formula & space group & method & volume after relaxation with a machine-learning interatomic potential instead of DFT [Å3/atom] & formation energy from a machine-learning potential on its own relaxed structure without DFT relaxation [eV atom⁻¹] & energy relative to competing phases from a machine-learning potential, on a geometry optimized with the potential but not with DFT [meV/atom] \\
\hline
Ba3RuNb4O15 & P4/mbm & a learned potential, on a structure that the potential relaxed and DFT didn't & 13.46 & -2.866 & 35 \\